AMSET without the carriers' screening of phonons (r²SCAN's bands fitted to HSE06's, with spin-orbit coupling) run on Ca₃HgO₄ (#59) finished: relative contribution of polar optical phonons to hole scattering in the pure crystal at 900 K = 100 %, thermoelectric power factor (PF) anisotropy ratio, best/worst axis, with hole doping optimized for the best axis (AMSET, T = 900 K) = 1000, maximum p-type power factor along the best axis at 900 K from AMSET = 23.4 μW/(cm K²), electrical conductivity σ computed with AMSET for 10¹⁹ cm⁻³ hole doping at 900 K = 2 S/cm, AMSET-calculated mobility at 900 K for a hole concentration of 10¹⁹ cm⁻³ = 1 cm² V⁻¹ s⁻¹